Calculated properties

DFT (r2SCAN) run on Ba8Ca3Nb5O24 (space group I4/mmm, #139) finished: magnetisation = 0.019 T, spin polarisation at Fermi level = -80 %
DFT (r2SCAN) run on V4MnRu5 (space group P4/mmm) finished: magnetisation = 0.52 T, spin polarisation at Fermi level = 54 %
DFT (r2SCAN) run on Mn2FeSnN (space group P4/mmm, #123) finished: magnetisation = 0.47 T, spin polarisation at Fermi level = -11 %
r²SCAN+rVV10 run on Tl9GdSe6 (space group I4/m, #87) finished: magnetisation = 0.18 T
DFT (r2SCAN) run on Ta2NbFe3 (space group P4/mmm, #123) finished: magnetisation = 0.40 T, spin polarisation at Fermi level = 64 %
r²SCAN+U run on MnPtO4 (space group Cmmm, #65) finished: magnetisation = 0.61 T, spin polarisation at Fermi level = 32 %
r²SCAN+U run on PtCr2O6 (space group Pnnm, #58) finished: magnetisation = 0.50 T, spin polarisation at Fermi level = 100 %
r²SCAN+U run on Ba(VO)2(HSeO3)2(SeO3)2 (space group P2_1/c, #14) finished: magnetisation = 0.077 T
r²SCAN+U run on Tl2PuF6 (space group Immm, #71) finished: magnetisation = 0.28 T
r²SCAN+U+rVV10 run on MnPaCl6 (space group P-31m, #162) finished: magnetisation = 0.20 T
r²SCAN+U run on Ni(VO)2(PO4)2·4H2O (space group I4/m) finished: magnetisation = 0.18 T
r²SCAN+rVV10 run on Ag3CuBr6 (space group P2_1/c, #14) finished: magnetisation = 0.044 T, spin polarisation at Fermi level = 11 %
DFT (r2SCAN) run on Gd(BF4)3 (space group P6_3/m, #176) finished: magnetisation = 0.42 T
DFT (r2SCAN) run on Y2Ti3Sn4 (space group Pnma, #62) finished: magnetisation = 0.16 T, spin polarisation at Fermi level = -4 %
r²SCAN+U run on NiAuO2 (space group R-3m) finished: magnetisation = 0.29 T, spin polarisation at Fermi level = 33 %
r²SCAN+U run on Cu2Mn3Cr(PO4)6 (space group P1) finished: magnetisation = 0.028 T
r²SCAN+rVV10 run on In2Pu2Br7 (space group Cmmm) finished: magnetisation = 0.35 T, spin polarisation at Fermi level = 100 %
r²SCAN+U run on RaCr(PO4)2 (space group C2/m, #12) finished: magnetisation = 0.14 T
DFT (r2SCAN) run on Eu3Zr(PO4)4 (space group Cm, #8) finished: magnetisation = 0.75 T, spin polarisation at Fermi level = 100 %
DFT (r2SCAN) run on MnPd15Sn4 (space group P4/mmm, #123) finished: magnetisation = 0.18 T, spin polarisation at Fermi level = -6 %
DFT (r2SCAN) run on NiPd4Pt (space group P2/m) finished: magnetisation = 0.37 T, spin polarisation at Fermi level = -58 %
r²SCAN+U+rVV10 run on YCrF6 (space group C2/m) finished: magnetisation = 0.34 T
r²SCAN+rVV10 run on Y6PdTe2 (space group P-62m) finished: magnetisation = 0.039 T, spin polarisation at Fermi level = 4 %
DFT (r2SCAN) run on Sr6SnGe2 (space group Immm, #71) finished: magnetisation = 0.067 T, spin polarisation at Fermi level = -34 %